calcium indium fluoride CaInF3 (R3m) by r²SCAN → isochoric heat capacity (50 K) 36.0 J/(mol K), isochoric heat capacity (100 K) 71.0 J/(mol K), isochoric heat capacity (200 K) 103.0 J/(mol K), isochoric heat capacity (298 K) 114.0 J/(mol K), isochoric heat capacity (600 K) 122.0 J/(mol K), isochoric heat capacity (1000 K) 123.5 J/(mol K)